Computed values

orthorhombic ordered Nb3Sn0.75Ge0.25 (Pmmm)
functional: r²SCAN
states at the Fermi level per eV per atom of its element (Nb 4d): 1.53
states at the Fermi level per eV per atom of its element (Sn 5s): 0.036
states at the Fermi level per eV per atom of its element (Sn 5p): 0.36
states at the Fermi level per eV per atom of its element (Ge 4s): 0.040
states at the Fermi level per eV per atom of its element (Ge 4p): 0.33

LaNiSi3 (I4mm)
functional: r²SCAN
states at the Fermi level per eV per atom of its element (La 5d): 0.18
states at the Fermi level per eV per atom of its element (La 4f): 0.077
states at the Fermi level per eV per atom of its element (Ni 3d): 0.17
states at the Fermi level per eV per atom of its element (Si 3p): 0.14

Sr2IrPd3Sb4 (P-4m2)
functional: r²SCAN
states at the Fermi level per eV per atom of its element (Sr 4d): 0.40
states at the Fermi level per eV per atom of its element (Ir 5d): 1.17
states at the Fermi level per eV per atom of its element (Pd 4d): 0.28
states at the Fermi level per eV per atom of its element (Sb 5s): 0.058
states at the Fermi level per eV per atom of its element (Sb 5p): 0.46

hexagonal Fe1 Sn3 Zr5 (P63/mcm)
functional: r²SCAN
states at the Fermi level per eV per atom of its element (Zr 4d): 0.85
states at the Fermi level per eV per atom of its element (Fe 3d): 0.36
states at the Fermi level per eV per atom of its element (Sn 5s): 0.007
states at the Fermi level per eV per atom of its element (Sn 5p): 0.11